| Compound | Space group | Case | Functional | Remark | Result | expt. |
|---|---|---|---|---|---|---|
| CS2 | Pbcn | - | r²SCAN+D3(BJ) | - | density 1.599 g/cm³; mean distance to the nearest neighbour 1.551 Å; lattice constant a 5.873 Å; lattice constant b 7.693 Å; lattice constant c 6.998 Å; mean distance from the S site to its first shell of neighbours 1.551 Å | CS2 (Cmce): density = 1.554 g/cm³ |
| BiSc4Sb2Se | P2/m | - | r2SCAN | - | electrons per atom (filled shells, Sc 3d) 1.8; band centre from the Fermi level (filled shells, Sc 3d) -2.72 eV; electrons per atom (filled shells, Bi 6s) 1.7; band centre from the Fermi level (filled shells, Bi 6s) -11.57 eV; electrons per atom (filled shells, Bi 6p) 4.0; band centre from the Fermi level (filled shells, Bi 6p) -2.89 eV | - |
| Zr5HfN6 | P63/mcm | - | PBEsol | - | formation energy -1.94 eV per atom | - |
| Hf7Ca2O16 | R-3 | electron trapped by its own lattice distortion | r2SCAN | the carrier may be free | trapping energy 1.08 eV; level below conduction band 2.28 eV; distortion energy 1.20 eV | - |
| KFeSe2O8 | C2/m | - | r²SCAN+U | - | hole mass (at 11° from a) 4.1 m_e; hole mass (along b) 6.0 m_e; hole mass (at 11° from the normal to the ab plane) 18 m_e | - |
| VTa5Se4 | Cmmm | - | HISS | doubtful | density of states within about 0.4 eV of the Fermi level 0.351 states/eV per atom | - |
| Na2SeO3 | P21/c | - | r2SCAN | - | strongest infrared line 702 cm-1; strongest infrared line's intensity 563 km/mol; total infrared intensity 2021 km/mol; highest polar longitudinal frequency 811 cm-1 | - |
| MoCa2O5 | C2 | - | HSE06 | - | theoretical least direct gap 4.49 eV | - |
| Bi4InLa2 | P-4m2 | - | r²SCAN+rVV10 | - | states at Fermi level with spin-orbit coupling 0.35 per eV per atom | - |
| GaSr3P3 | Cmce | - | r²SCAN+rVV10 | - | shear modulus 29.8 GPa; Young's modulus 75.3 GPa; Poisson ratio 0.26; density 3.82 g/cm³; hydrostatic bulk modulus 53.1 GPa; universal anisotropy index 0.12 | - |
| ScK3Sb2Se6 | C2/m | - | r²SCAN+rVV10 | - | energy above hull 13 meV/atom; cohesive energy 3.56 eV/atom; density 4.38 g/cm³; formation energy with spin-orbit coupling -1.154 eV/atom | - |
| Ru4Sc5Ge | P4/mmm | - | r2SCAN | - | nearest neighbours (Sc–Ru) 2.70 Å; nearest neighbours (Sc–Ge) 2.86 Å | - |